Simulation summary

ZrTi2N4 (#62) | r²SCAN | cell volume 346.6 Å³ | number of atoms in the cell 28 | volume per atom 12.38 Å³
SiSe2 (#152) | PET-OMat-S+D3(BJ) (machine-learned potential) | volume of the conventional unit cell (9 atoms) 220.7 Å³
hexagonal WC (#187) | r²SCAN | conventional cell volume 20.83 Å³ | number of formula units Z 1
MgTiNi4 (#216) | EAM (force field) | unit-cell volume (24 atoms) 333.3 Å³ | volume per atom 13.89 Å³
Cs2AgSbBr6 double perovskite | r2SCAN+rVV10 | volume of the unit cell 1380 Å³ | number of formula units Z 4
CuTiO3 (P-1) | HSEsol | unit cell volume (Z = 2) 101.9 Å³
MoOs2 (#12) | r²SCAN | cell volume (Z = 4) 174.6 Å³
K2PbMnI6 (#148) | r2SCAN+U+rVV10 | cell volume (hexagonal axes) 1232 Å³ | number of atoms in the cell 30